First-principles data

| formula | space group | method | result |
|---|---|---|---|
| GeBiTe3 | P-31m | r2SCAN+D3(BJ)-ATM | unit cell volume 344.4 Å³; number of formula units Z 2 |
| La2Ru2Al | C2/c | DFT-r2SCAN | unit cell volume (20 atoms) 444.8 Å³; volume per atom 22.24 Å³ |
| CdHg2Se3 | P3m1 | MACE-MPA-0+D3(BJ) (machine-learned potential) | unit cell volume 176.8 Å³; number of atoms in the cell 6; volume per atom 29.47 Å³ |
| Rh3Sn2Sb2 | P21/c | DFT-r2SCAN | unit cell volume 293.0 Å³; number of formula units Z 2; volume per atom 20.93 Å³ |
| GaAlBi2 | R3m | DFT-PBE | unit cell volume (hexagonal axes) 406.8 Å³; number of formula units Z 3 |
| In3GaAlN5 | R3m | DFT-PBEsol | unit cell volume (hexagonal axes) 408.4 Å³; number of formula units Z 3 |
| cubic perovskite KCuF3 | - | DFT-r2SCAN | unit cell volume (Z = 1) 64.40 Å³; volume per atom 12.88 Å³ |
| Li8HfO6 | R-3 | DFT-PBEsol | unit cell volume (hexagonal axes) 393.9 Å³; number of atoms in the cell 45 |
| 6H-ZnS | - | PET-OMat-S (machine-learned potential) | unit cell volume 242.5 Å³; number of formula units Z 6 |
| ordered Hf0.5Zr0.5SnO4 | C2 | DFT-PBEsol | unit cell volume 272.1 Å³; number of atoms in the cell 24 |
| InAlGa2As4 | Amm2 | PET-OMAD-S (machine-learned potential) | unit cell volume 386.0 Å³; number of formula units Z 2 |
| ErPdPb | P-62m | DFT-PBE | unit cell volume (Z = 3) 204.2 Å³ |